First-principles data

r2SCAN + SOC run on pyrite-type As2Ni, conduction electrons (remark: The undoped crystal's own electrons and holes change the coefficient by 10 μV/K or more up to 10²¹ per cm³ at 300 K, up to 10²¹ at 600 K and up to 10²¹ at 900 K, and the second set's often at heavier doping and lower temperature too. Those values, of which some even have their sign reversed, hang on the overlap, and on giving electrons and holes the same relaxation time. r2SCAN can close a real gap. HSE06 gives these bands no gap) finished: 600 K Seebeck coefficient when doped to 1e+18 carriers per cubic centimeter = 40 uV/K, 600 K Seebeck coefficient when doped to 1e+19 carriers per cubic centimeter = 40 uV/K, 600 K Seebeck coefficient when doped to 1e+20 carriers per cubic centimeter = 38 uV/K, 600 K Seebeck coefficient when doped to 1e+21 carriers per cubic centimeter = 9 uV/K
r2SCAN + SOC run on AlSe (P6_3/mmc, hexagonal), mobile holes (h⁺) finished: 600 K Seebeck coefficient when doped to 1e+18 carriers per cubic centimeter = 593 uV/K, 600 K Seebeck coefficient when doped to 1e+19 carriers per cubic centimeter = 395 uV/K, 600 K Seebeck coefficient when doped to 1e+20 carriers per cubic centimeter = 201 uV/K
r2SCAN + SOC run on B4Rh8Zn5 (Cmmm, orthorhombic), conduction electrons (remark: The undoped crystal's own electrons and holes change the coefficient by 10 μV/K or more up to 10²¹ per cm³ at 300 K, up to 10²¹ at 600 K and up to 10²¹ at 900 K, and the second set's often at heavier doping and lower temperature too. Those values, of which some even have their sign reversed, hang on the overlap, and on giving electrons and holes the same relaxation time. r2SCAN can close a real gap) finished: 600 K Seebeck coefficient when doped to 1e+18 carriers per cubic centimeter = 7 uV/K, 600 K Seebeck coefficient when doped to 1e+19 carriers per cubic centimeter = 7 uV/K, 600 K Seebeck coefficient when doped to 1e+20 carriers per cubic centimeter = 7 uV/K, 600 K Seebeck coefficient when doped to 1e+21 carriers per cubic centimeter = 9 uV/K
HSE06 + SOC run on KSCN (Pbcm), holes finished: 600 K Seebeck coefficient when doped to 1e+18 carriers per cubic centimeter = 707 uV/K, 600 K Seebeck coefficient when doped to 1e+19 carriers per cubic centimeter = 509 uV/K, 600 K Seebeck coefficient when doped to 1e+20 carriers per cubic centimeter = 312 uV/K, 600 K Seebeck coefficient when doped to 1e+21 carriers per cubic centimeter = 126 uV/K